[r2SCAN, harmonic] Fe8Mn in No. 139: max. phonon freq. (r2SCAN) = 307 cm⁻¹, lowest wavenumber of the cell-doubling phonons calculated with r2SCAN (negative if imaginary) = 66 cm⁻¹, upper edge divided by lower edge of the lowest-frequency gap in the r2SCAN phonon spectrum (set to 1 without a gap) = 1, volumetric lattice heat capacity CV/V at 298 K from r2SCAN harmonic phonons = 3.179 MJ/(m³·K)